## 1T-palladium diselenide
GGA-PBEsol results
formation energy: -0.33 eV/atom